According to r2SCAN+rVV10, quasi-harmonic to first order, at constant pressure, with the electrons' part, if any, La₂NiGa₁₀ (I4/mmm) has a heat capacity at constant pressure at room temperature (r2SCAN) of 318 J/(mol K).
According to r²SCAN, YMnFe (Imma) has an E_above_hull of 120 meV/atom, an energy of cohesion of 3.94 eV/atom, an electronic density of states at the Fermi level N(EF) of 1.20 per eV per atom, a bare Sommerfeld coefficient of 8.46 mJ/(mol K²) and a volumetric mass density of 6.02 g/cc.
According to r2SCAN+rVV10, Rb₃SrCe₂S₆ (C2/m) has an E_above_hull of 0.0 meV/atom, an energy of cohesion of 4.69 eV/atom, an electronic density of states at the Fermi level N(EF) of 0.90 per eV per atom, a bare Sommerfeld coefficient of 25.4 mJ/(mol K²) and a volumetric mass density of 3.85 g/cc.
At the r²SCAN level, HfMoAl (Amm2) shows an E_above_hull of 11 meV/atom, an energy of cohesion of 5.55 eV/atom, an electronic density of states at the Fermi level N(EF) of 0.77 per eV per atom, a bare Sommerfeld coefficient of 5.46 mJ/(mol K²), a volumetric mass density of 9.53 g/cc and a ΔEf with SOC of -0.355 eV/atom.
According to r²SCAN, V₃Cr₅ (Cmmm) has an E_above_hull of 33 meV/atom, an energy of cohesion of 3.90 eV/atom, an electronic density of states at the Fermi level N(EF) of 0.87 per eV per atom, a bare Sommerfeld coefficient of 16.32 mJ/(mol K²) and a volumetric mass density of 6.68 g/cc.
According to r2SCAN+rVV10, Ta2PdSe2S4 (C2/m) has a heat capacity Cv at 50 K of 50.4 J/(mol K), a heat capacity Cv at 100 K of 115.2 J/(mol K), a heat capacity Cv at 200 K of 180.9 J/(mol K), a heat capacity Cv at 298 K of 202.5 J/(mol K), a heat capacity Cv at 600 K of 218.7 J/(mol K) and a heat capacity Cv at 1000 K of 222.3 J/(mol K).
According to r²SCAN, Cu₅Zn₈ with iron occupying 2 out of 10 copper sites has a (V_compound − V_elements)/V_elements of -2.49 %, a ΔHf of -0.0558 eV/atom and a signed distance to the convex hull of competing phases (negative if stable) of 0.045 eV/atom.
According to r2SCAN+rVV10, HgCd₂Te₂Se (Cmc2₁) has a 50 K vibrational entropy of 72.0 J/(mol K), a 100 K vibrational entropy of 142.8 J/(mol K), a 200 K vibrational entropy of 235.2 J/(mol K), a 298 K vibrational entropy of 292.8 J/(mol K), a 600 K vibrational entropy of 396.0 J/(mol K) and a 1000 K vibrational entropy of 472.2 J/(mol K).
At the r²SCAN level, ScHfCu2 (Fm-3m) shows an E_above_hull of 61 meV/atom, an energy of cohesion of 4.71 eV/atom, an electronic density of states at the Fermi level N(EF) of 0.81 per eV per atom, a bare Sommerfeld coefficient of 7.60 mJ/(mol K²), a volumetric mass density of 8.66 g/cc and a ΔEf with SOC of -0.163 eV/atom.
At the r²SCAN level, Ba₂Pt₄In₃Bi (P-4m2) shows an E_above_hull of 36 meV/atom, an energy of cohesion of 4.40 eV/atom, an electronic density of states at the Fermi level N(EF) of 0.36 per eV per atom, a bare Sommerfeld coefficient of 8.6 mJ/(mol K²), a volumetric mass density of 10.69 g/cc and a ΔEf with SOC of -0.721 eV/atom.
According to PBEsol+DMFT, ZrTiV₂Pd₁₂ (I4/mmm) has a Sommerfeld parameter γ of 143.92 mJ/(mol K²).
According to r²SCAN, Am₄Cm₆O₁₉ (Cm) has an E_above_hull of 18 meV/atom, an energy of cohesion of 6.11 eV/atom, an electronic density of states at the Fermi level N(EF) of 0.33 per eV per atom, a bare Sommerfeld coefficient of 0.95 ×10⁻⁴ k_B/K per atom, a volumetric mass density of 11.47 g/cc and a net magnetisation of 58 μB per formula unit.
At the r²SCAN level, La₃Zn₂In (P4/mmm) shows an E_above_hull of 21 meV/atom, an energy of cohesion of 3.28 eV/atom, an electronic density of states at the Fermi level N(EF) of 0.88 per eV per atom, a bare Sommerfeld coefficient of 12.42 mJ/(mol K²) and a volumetric mass density of 6.56 g/cc.
At the PBEsol+DMFT level, a (100)-oriented LaNiSiN surface (P4/nmm) (d_slab = 5.7 Å) shows a Sommerfeld parameter γ of 3.380 mJ/(mol K²).
According to r²SCAN, Cs₂LiCdF₆ (Fm-3m) has an E_above_hull of 54 meV/atom, an energy of cohesion of 3.49 eV/atom, an electronic density of states at the Fermi level N(EF) of 0.49 per eV per atom, a bare Sommerfeld coefficient of 11.4 mJ/(mol K²) and a volumetric mass density of 5.05 g/cc.
At the r²SCAN level, CrMn₃Rh₁₂ (P4/mmm) shows an E_above_hull of 8 meV/atom, an energy of cohesion of 5.10 eV/atom, an electronic density of states at the Fermi level N(EF) of 0.97 per eV per atom, a bare Sommerfeld coefficient of 36.6 mJ/(mol K²) and a volumetric mass density of 11.02 g/cc.